First-principles data

According to r²SCAN+rVV10, As3S6Sc (P3, #143) has a ρ of 3.06 g/cm3, an energy above the lowest-energy combination of other phases of 51 meV atom⁻¹, an E_coh of 3.82 eV atom⁻¹ and an electronic DOS g(E_F) of 0.06 per eV per atom.